{"formula": "NbSV2", "sg": "No. 63", "xc": "r²SCAN", "average interband dielectric loss factor ε″ over the 800–2500 nm band": 53}
{"formula": "Ga2Ta2Zr", "sg": "No. 127", "xc": "r²SCAN", "average interband dielectric loss factor ε″ over the 800–2500 nm band": 25}
{"formula": "AuORb4", "sg": "No. 63", "xc": "r2SCAN+rVV10", "average interband dielectric loss factor ε″ over the 800–2500 nm band": 5.1}
{"formula": "BiMg4NSb", "sg": "No. 63", "xc": "r²SCAN", "average interband dielectric loss factor ε″ over the 800–2500 nm band": 16}
{"formula": "C2GeHf4", "sg": "No. 63", "xc": "r²SCAN", "average interband dielectric loss factor ε″ over the 800–2500 nm band": 24}
{"formula": "Ho2Al3Si2", "sg": "C2/m", "xc": "r²SCAN", "average interband dielectric loss factor ε″ over the 800–2500 nm band": 32}
{"formula": "V4Mn5Si", "sg": "P4/mmm", "xc": "r²SCAN", "average interband dielectric loss factor ε″ over the 800–2500 nm band": 29}
{"formula": "C5N3Zr8", "sg": "No. 166", "xc": "r²SCAN", "average interband dielectric loss factor ε″ over the 800–2500 nm band": 4.1}
{"formula": "GeTe5Y6", "sg": "No. 12", "xc": "r2SCAN+rVV10", "average interband dielectric loss factor ε″ over the 800–2500 nm band": 13}
{"formula": "GeHfS", "sg": "No. 129", "xc": "r²SCAN", "average interband dielectric loss factor ε″ over the 800–2500 nm band": 7.7}
{"formula": "Al5Rh3", "sg": "No. 65", "xc": "r²SCAN", "average interband dielectric loss factor ε″ over the 800–2500 nm band": 25}
{"formula": "AsAuPd4", "sg": "No. 12", "xc": "r²SCAN", "average interband dielectric loss factor ε″ over the 800–2500 nm band": 49}